Calculated properties

- LuTaSe4 [C2/c]: DFT (PBEsol) transverse speed of sound in a polycrystal 1.973 km/s, elastic Debye temperature 230.0 K
- TlInSe2 [P63/mmc], (0001) surface: r²SCAN+rVV10 surface energy 0.34 J/m²
- Cs2AuBr [R-3m]: B1WC calculated band gap 3.72 eV
- TlTiSbO₆ [P312]: r²SCAN+SOC valence spin splitting 0.00 meV, conduction spin splitting 0.00 meV